DFT results

1. hexagonal NSi2Ti6 [P-62m]: DFT (PBEsol) magnetic moment 0.00 μB/formula unit